With DFT (r2SCAN), we obtain for Hf2Si (I4/mcm, tetragonal) a volume of the conventional unit cell (Z = 4) of 222.4 Å³ and a volume per atom of 18.53 Å³.
With DFT (r2SCAN), we obtain for AlHfMgB6 (P6mm, hexagonal) a volume of the conventional unit cell (Z = 1) of 83.70 Å³ and a volume per atom of 9.300 Å³.
Calculations on WAu2S4 (P-42m, tetragonal) with PBE+D3(BJ) yield a volume of the conventional unit cell (Z = 1) of 168.1 Å³.
With DFT (LDA), we obtain for Sc2SSe2 (R3m) a volume of the conventional unit cell (hexagonal axes) of 326.6 Å³ and a number of formula units Z of 3.
Calculations on face-centered cubic Pb with optB86b-vdW yield a volume of the conventional unit cell of 123.6 Å³ and a number of atoms in the cell of 4.
Calculations on TiSnSr2O6 (P4/mmm, tetragonal) with DFT (LDA) yield a volume of the conventional unit cell of 123.7 Å³, a number of formula units Z of 1 and a volume per atom of 12.37 Å³.
Calculations on Zn4BeMgSe6 (P3m1, trigonal) with DFT (r2SCAN) yield a volume of the conventional unit cell of 268.6 Å³ and a number of atoms in the cell of 12.
With r2SCAN+D3(BJ), we obtain for MoW2S6 (Cm, monoclinic) a volume of the conventional unit cell of 322.7 Å³, a number of atoms in the cell of 18 and a volume per atom of 17.93 Å³.
With DFT (r2SCAN), we obtain for Pd5Fe2V (Pbam, orthorhombic) a volume of the conventional unit cell (Z = 2) of 227.7 Å³.
Calculations on Ga2SeTe2 (C2/m, monoclinic) with DFT (LDA) yield a volume of the conventional unit cell of 515.8 Å³ and a number of formula units Z of 4.
Calculations on SnSSe (Cc, monoclinic) with DFT-PBEsol yield a volume of the conventional unit cell (12 atoms) of 348.1 Å³.
With DFT (r2SCAN), we obtain for InZnHf4N2 (P-6m2, hexagonal) a volume of the conventional unit cell (Z = 1) of 128.9 Å³.